## D019 Ir3W
WC results
DOS near EF (about ±0.4 eV): 0.565 states/eV per atom

## CaF2-type CoSi2, Mo_Co, 1 in 8
LDA results
DOS near EF (about ±0.4 eV): 0.286 states/eV per atom

## MoNb2CN2 (space group P3m1), neutral V_C, 24-atom cell
HSE06 results
DOS near EF (about ±0.4 eV): 0.263 states/eV per atom

## Ga3In2P3Te3 (space group Pmm2)
PBEsol results
DOS near EF (about ±0.4 eV): 0.112 states/eV per atom
Voigt–Reuss–Hill shear modulus: 26.23 GPa
Hill Young's modulus EH: 66.86 GPa
Hill-averaged Poisson ratio: 0.274
aggregate compressional wave velocity VP: 4.001 km/s
transverse sound velocity vt of the polycrystalline aggregate: 2.231 km/s